Calculated properties

PBEsol predicts that Ac<sub>2</sub>AsH<sub>2</sub>Br (P-3m1, No. 164) (remark: doubtful) has an average high-frequency dielectric constant of 8.210 and a direction-averaged n(0) of 2.865.
r²SCAN+D4 gives Rh2O3(II)-type Al<sub>2</sub>O<sub>3</sub> an average high-frequency dielectric constant of 3.177 and a direction-averaged n(0) of 1.782. Experimentally, Al2O3 (phase not stated) has an electronic permittivity of 3.13 (square of refractive index). Experimentally, Al2O3 (sapphire, R-3c) has a refractive index of 1.77 (visible).
PBEsol predicts that K<sub>2</sub>Pt<sub>3</sub>Te<sub>4</sub> (Fmmm, No. 69) (remark: doubtful) has an average high-frequency dielectric constant of 11.16 and a direction-averaged n(0) of 3.341.
r²SCAN gives ZnSiAsP (I212121) an average high-frequency dielectric constant of 10.18 and a direction-averaged n(0) of 3.191.
PBEsol predicts that Mg<sub>2</sub>AgInSe<sub>4</sub> (I-42m, No. 121) (pressurized to 4 GPa) (remark: doubtful) has an average high-frequency dielectric constant of 6.646 and a direction-averaged n(0) of 2.578.
PBEsol gives SiS2 (Pnnm) (remark: doubtful) an average high-frequency dielectric constant of 12.05 and a direction-averaged n(0) of 3.471.
r²SCAN predicts that MgAg<sub>2</sub>SiSe<sub>4</sub> (Pmn2<sub>1</sub>, No. 31) has an average high-frequency dielectric constant of 6.055 and a direction-averaged n(0) of 2.461.
PBEsol gives LiCl (Pm-3m, No. 221) an average high-frequency dielectric constant of 3.221, a direction-averaged n(0) of 1.795 and a refractive index difference n<sub>e</sub> − n<sub>o</sub> of 0.000. Measurements on LiCl (Fm-3m) find an electronic permittivity of 2.75. Measurements on LiCl (NaCl type, Fm-3m) find a refractive index of 1.662 (at 589 nm, 291 K).
PBEsol predicts that CsLiI<sub>2</sub> (Immm, No. 71) has an average high-frequency dielectric constant of 3.237 and a direction-averaged n(0) of 1.799.
r²SCAN+D4 predicts that Cs<sub>2</sub>LiAg<sub>3</sub>F<sub>6</sub> (C2, No. 5) has an average high-frequency dielectric constant of 2.787 and a direction-averaged n(0) of 1.669.
PBEsol gives BaYAgS<sub>2</sub>Te (Cmcm, No. 63) (remark: doubtful) an average high-frequency dielectric constant of 7.141 and a direction-averaged n(0) of 2.672.
AK13 gives Al<sub>2</sub>NP (R3m, No. 160) (remark: doubtful) an average high-frequency dielectric constant of 6.115 and a direction-averaged n(0) of 2.473.